Calculated properties

r2SCAN+SOC predicts that CuCdAlTe3 in Cm (remark: The undoped crystal's own electrons and holes change the coefficient by 10 μV/K or more up to 10¹⁸ per cm³ at 900 K, and the second set's often at heavier doping and lower temperature too. Those values hang on the gap, and on giving electrons and holes the same relaxation time. r2SCAN usually makes a gap too narrow. HSE06 gives these bands a gap of 1.36 eV) has an electrical conductivity per relaxation time σ/τ of the undoped material in its most conductive direction at 600 K of 0.00067 ×10¹⁸ per Ω m s, an electrical conductivity per relaxation time σ/τ of the undoped material in its most conductive direction at 900 K of 0.031 ×10¹⁸ per Ω m s, a second-largest principal value of intrinsic σ/τ at 600 K of 0.00034 ×10¹⁸ per Ω m s, a second-largest principal value of intrinsic σ/τ at 900 K of 0.012 ×10¹⁸ per Ω m s, an undoped electrical conductivity over relaxation time along the third principal axis at 600 K of 0.00022 ×10¹⁸ per Ω m s and an undoped electrical conductivity over relaxation time along the third principal axis at 900 K of 0.0070 ×10¹⁸ per Ω m s.
HSE06+SOC gives Ag6GeO8S in I4_1/amd an intrinsic electrical conductivity divided by the relaxation time at 600 K of 0.0021 ×10¹⁸ per Ω m s and an intrinsic electrical conductivity divided by the relaxation time at 900 K of 0.047 ×10¹⁸ per Ω m s.
r2SCAN+SOC predicts that PRuS in P2_1/c (remark: The undoped crystal's own electrons and holes change the coefficient by 10 μV/K or more up to 10¹⁸ per cm³ at 600 K and up to 10¹⁹ at 900 K, and the second set's often at heavier doping and lower temperature too. Those values hang on the gap, and on giving electrons and holes the same relaxation time. r2SCAN usually makes a gap too narrow. HSE06 gives these bands a gap of 1.23 eV) has an electrical conductivity per relaxation time σ/τ of the undoped material in its most conductive direction at 600 K of 0.022 ×10¹⁸ per Ω m s, an electrical conductivity per relaxation time σ/τ of the undoped material in its most conductive direction at 900 K of 0.35 ×10¹⁸ per Ω m s, a second-largest principal value of intrinsic σ/τ at 600 K of 0.0077 ×10¹⁸ per Ω m s, a second-largest principal value of intrinsic σ/τ at 900 K of 0.16 ×10¹⁸ per Ω m s, an undoped electrical conductivity over relaxation time along the third principal axis at 600 K of 0.0074 ×10¹⁸ per Ω m s and an undoped electrical conductivity over relaxation time along the third principal axis at 900 K of 0.13 ×10¹⁸ per Ω m s.
HSE06+SOC predicts that ordered GaAs0.75P0.25 in P-43m has an intrinsic electrical conductivity divided by the relaxation time at 900 K of 0.00024 ×10¹⁸ per Ω m s.